| Crystal | Space group | Method | Result |
|---|---|---|---|
| LaCu2Al | R-3m | DFT (r2SCAN) | number of electrons in occupied 3p states per Al atom 2.7; centroid of the occupied Al 3p PDOS (EF = 0) -2.52 eV |
| monoclinic KSrCdBr5 | C2/c, No. 15 | r2SCAN+rVV10 | number of electrons in occupied 3p states per K atom 6.0; band center ε_3p − E_VBM of occupied K states -11.92 eV; number of electrons in occupied 4d states per Cd atom 10; band center ε_4d − E_VBM of occupied Cd states -6.97 eV; number of electrons in occupied 4p states per Br atom 5.7; band center ε_4p − E_VBM of occupied Br states -1.04 eV |